First-principles data

Li2PtSi (P4_2/mmc, #131); DFT (r2SCAN); mass density 7.75 g/cm^3; energy relative to competing phases -22 meV atom⁻¹; cohesive energy 4.09 eV per atom; N(E_F) 0.15 per eV per atom
BaAg2S2 (P-3m1, #164); DFT (r2SCAN); mass density 5.75 g/cm^3; energy relative to competing phases 19 meV atom⁻¹; cohesive energy 3.79 eV per atom
RbIrF6 (R-3m, #166); DFT (r2SCAN); mass density 4.97 g/cm^3; energy relative to competing phases -61 meV atom⁻¹; cohesive energy 3.79 eV per atom
La2NiCoO6 (R-3, #148); DFT (r2SCAN); mass density 7.19 g/cm^3; energy relative to competing phases -13 meV atom⁻¹; cohesive energy 5.96 eV per atom
CaY2Br6 (C2/m, #12); rev-vdW-DF2; mass density 4.17 g/cm^3; energy relative to competing phases 78 meV atom⁻¹
BaSrMn2O6 (Fm-3m); DFT (r2SCAN); mass density 6.25 g/cm^3; energy relative to competing phases 104 meV atom⁻¹; cohesive energy 5.25 eV per atom
Tm2O2S (P-3m1); DFT (r2SCAN); mass density 8.59 g/cm^3; energy relative to competing phases -103 meV atom⁻¹ [experimental value: density 8.59 g/cm³ (X-ray)]
Ga2CrS4 (C2/m, #12); r²SCAN+rVV10; mass density 3.77 g/cm^3; cohesive energy 4.00 eV per atom [experimental value: Ga2CrS4 (spinel, Fd-3m): density 4.31 g/cm³ (X-ray density)]
KTiCl3 (C2/c, #15); r²SCAN+U+rVV10; mass density 2.53 g/cm^3; energy relative to competing phases -16 meV atom⁻¹
B2O3 (Cc); DFT (r2SCAN); mass density 1.97 g/cm^3; cohesive energy 6.70 eV per atom [experimental value: B2O3 (amorphous): density 1.8 g/cm³; B2O3 (phase not stated): cohesive energy 6.467 eV per atom (heats of formation)]
Na2Sm3O(BO3)3 (P1, #1); DFT (r2SCAN); mass density 4.90 g/cm^3
β-Na2S2 (P63/mmc); DFT (r2SCAN); mass density 2.08 g/cm^3; energy relative to competing phases -16 meV atom⁻¹; cohesive energy 3.02 eV per atom [experimental value: density 2.05 g/cm³ (β, Li2O2 type)]
NbN (Pm-3m, #221); DFT (r2SCAN); mass density 6.97 g/cm^3; energy relative to competing phases 604 meV atom⁻¹; cohesive energy 6.34 eV per atom; N(E_F) 0.85 per eV per atom [experimental value: NbN (hexagonal): density 8.43 g/cm³; NbN (phase not stated): cohesive energy 7.51 eV per atom]
CaMgSi2O6 (P1); DFT (r2SCAN); mass density 2.98 g/cm^3; cohesive energy 6.16 eV per atom [experimental value: CaMgSi2O6 (diopside, C2/c): density 3.29 g/cm³ (specific gravity)]
Tl2CrF6 (P-3m1, #164); DFT (r2SCAN); mass density 6.75 g/cm^3; cohesive energy 3.93 eV per atom
cubic Mn2RuGa; DFT (r2SCAN); mass density 8.40 g/cm^3; energy relative to competing phases -41 meV atom⁻¹; cohesive energy 4.19 eV per atom; N(E_F) 0.34 per eV per atom